Ra2CaWO6 in Fm-3m, temperature: 900, bands: hse06, carriers: electrons, doping: 19 | phonons at Γ and the response to a field (r²SCAN+U) | static permittivity, as AMSET was given it: 24.1 | polar phonon's effective energy: 57 meV
S2 Sc2 Se2 Te3 Y2 in No. 2, temperature: 600, bands: hse06, carriers: holes, doping: 19 | phonons at Γ and the response to a field (r²SCAN) | static permittivity, as AMSET was given it: 31.6
Mg2NF in I41/amd | phonons at Γ and the response to a field (r²SCAN+rVV10) | static permittivity, as AMSET was given it: 10.0 | polar phonon's effective energy: 68 meV
ordered Mg$_{0.5}$Hg$_{0.5}$Se$_{0.5}$S$_{0.5}$ in No. 156 | phonons at Γ and the response to a field (r²SCAN+rVV10) | static permittivity, as AMSET was given it: 11.9 | polar phonon's effective energy: 22 meV
Zn2HfO4 in C2/m | phonons at Γ and the response to a field (r²SCAN) | static permittivity, as AMSET was given it: 15.4 | polar phonon's effective energy: 64 meV
S1 Si1 in No. 36 | phonons at Γ and the response to a field (r²SCAN+rVV10) | static permittivity, as AMSET was given it: 9.5 | polar phonon's effective energy: 21 meV